First-principles data

[DFT (r2SCAN)] C1 Cr2 Si2 Y1 in P4/mmm, tetragonal: interband ε2 (0.5 eV) = 57, interband ε2 (0.75 eV) = 53, interband ε2 (1 eV) = 35, interband ε2 (1.25 eV) = 23, interband ε2 (1.5 eV) = 21, interband ε2 (2 eV) = 14
[DFT (r2SCAN)] Fe4 Ta5 V1 in P4/mmm, tetragonal: interband ε2 (3 eV) = 20, interband ε2 (5 eV) = 15
[DFT (r2SCAN)] Au2 Ba1 Zn3 in P6/mmm, hexagonal: interband ε2 (0.5 eV) = 135, interband ε2 (0.75 eV) = 67, interband ε2 (1 eV) = 41, interband ε2 (1.25 eV) = 24, interband ε2 (1.5 eV) = 21, interband ε2 (2 eV) = 12
[DFT (r2SCAN)] Heusler Pd2TiSn in Fm-3m: interband ε2 (0.5 eV) = 21, interband ε2 (0.75 eV) = 23, interband ε2 (1 eV) = 29, interband ε2 (1.25 eV) = 20, interband ε2 (1.5 eV) = 14, interband ε2 (2 eV) = 16
[r2SCAN+rVV10] AgAu2Te4 in I41/a: interband ε2 (0.5 eV) = 26, interband ε2 (0.75 eV) = 24, interband ε2 (1 eV) = 25, interband ε2 (1.25 eV) = 25, interband ε2 (1.5 eV) = 24, interband ε2 (2 eV) = 21